crystal	symmetry	method	result
In<sub>2</sub>Au<sub>8</sub>Sb	C2/m, no. 12	r²SCAN	energy above the convex hull 78 meV per atom; cohesive energy (E<sub>coh</sub>) 3.19 eV per atom; D(E<sub>F</sub>) 0.28 per eV per atom; bare Sommerfeld coefficient 7.3 mJ/(mol K²); D<sub>calc</sub> 14.38 g cm⁻³; formation enthalpy with spin-orbit coupling -0.028 eV per atom
Cu<sub>2</sub>Y<sub>3</sub>	Cmmm, no. 65	r²SCAN	energy above the convex hull 36 meV per atom; cohesive energy (E<sub>coh</sub>) 4.19 eV per atom; D(E<sub>F</sub>) 0.82 per eV per atom; bare Sommerfeld coefficient 9.65 mJ/(mol K²); D<sub>calc</sub> 5.41 g cm⁻³
HfTi3Zn2	P4mm	r²SCAN	energy above the convex hull 12 meV per atom; cohesive energy (E<sub>coh</sub>) 4.07 eV per atom; D(E<sub>F</sub>) 0.89 per eV per atom; bare Sommerfeld coefficient 12.66 mJ/(mol K²); D<sub>calc</sub> 7.40 g cm⁻³; formation enthalpy with spin-orbit coupling -0.175 eV per atom
PdBa<sub>3</sub>	Cmcm, no. 63	r2SCAN+rVV10	energy above the convex hull 29 meV per atom; cohesive energy (E<sub>coh</sub>) 3.07 eV per atom; D(E<sub>F</sub>) 0.62 per eV per atom; bare Sommerfeld coefficient 5.88 mJ/(mol K²); D<sub>calc</sub> 4.80 g cm⁻³